[HSE] CsICl2 (R-3m): calculated least direct gap = 3.86 eV, calculated band gap with spin-orbit coupling = 3.37 eV, calculated least direct gap with spin-orbit coupling = 3.61 eV
[BLYP] Ti-Pd-Ag compound TiPd2Ag4 (C2/m), +1% [010] uniaxial strain, lateral dimensions fixed: density of states within about 0.2 eV of the Fermi level = 0.474 states/eV per atom
[r²SCAN+U] NiPtF6 (R-3): magnetic moment = 0.25 μB per atom; vs experiment: saturation moment per atom 0.136 μB (LiSbF6 type, 4.2 K, magnetization vs 1/H)
[r²SCAN] Ca-Mg-Ni compound Ca5MgNi4 (C2/m): states at the Fermi level = 0.68 per eV per atom
[r²SCAN] Ba-Sr-Ca-Pt compound BaSrCa2Pt (P4/mmm): unscreened plasma energy of free electrons = 2.72 eV, least unscreened plasma energy over polarisations = 2.62 eV, lowest plasmon = 6.98 eV, plasmonic quality −ε1/ε2 at 633 nm = 0.46, sunlight absorbed by an opaque piece = 48 %, daylight through a 10 nm film = 47 %
[r²SCAN with HSE06 band edges] wurtsalt ZnZrN2, Co replacing Zr (Co_Zr): unpaired electrons (charge +2) = 3, unpaired electrons (charge -2) = 3, unpaired electrons (charge -3) = 2
[r²SCAN+rVV10 with HSE06 band edges] TaI2Cl2 (Immm), O replacing Cl (O_Cl): zero phonon line (hole capture at charge -1) = 1.17 eV, relaxation energy (hole capture at charge -1) = 0.39 eV, mean phonon energy (hole capture at charge -1) = 23 meV, lower bound on the Huang Rhys factor (hole capture at charge -1) = 16.9, classical barrier to nonradiative capture (hole capture at charge -1) = 0.40 eV, emission peak if radiative (hole capture at charge -1) = 0.79 eV
[r²SCAN+rVV10] Ba2TaAs3 (barium tantalum arsenide) (Cmcm): elastic constant (C11) = 82.1 GPa, elastic constant (C12) = 32.8 GPa, elastic constant (C13) = 47.0 GPa, elastic constant (C22) = 104 GPa, elastic constant (C23) = 35.6 GPa, elastic constant (C33) = 62.2 GPa
[r²SCAN] Ca2AgN (calcium silver nitride) (Cmcm): elastic constant (C11) = 113 GPa, elastic constant (C12) = 29.3 GPa, elastic constant (C13) = 29.2 GPa, elastic constant (C22) = 85.0 GPa, elastic constant (C23) = 34.5 GPa, elastic constant (C33) = 115 GPa
[r²SCAN+rVV10] Na3Tl3PbCl8 (sodium thallium lead chloride) (R-3m): field gradient Vzz (Na) = -0.145 ×10²¹ V/m², field gradient's asymmetry (Na) = 0.35, quadrupole coupling size (Na) = 0.366 MHz, highest NQR line (Na) = 0.186 MHz, field gradient Vzz (Tl) = -6.29 ×10²¹ V/m², field gradient's asymmetry (Tl) = 0.13
[r²SCAN with HSE06 band edges] Ba3Ti2O7 (barium titanium oxide) (Fmm2), Al replacing Ti (Al_Ti): zero phonon line (electron capture at charge 0) = 2.92 eV, relaxation energy (electron capture at charge 0) = 1.12 eV, mean phonon energy (electron capture at charge 0) = 54 meV, lower bound on the Huang Rhys factor (electron capture at charge 0) = 20.8, classical barrier to nonradiative capture (electron capture at charge 0) = 0.73 eV, emission peak if radiative (electron capture at charge 0) = 1.81 eV
[r²SCAN] Pd-Pt compound Pd4Pt (R-3m): states at the Fermi level = 1.50 per eV per atom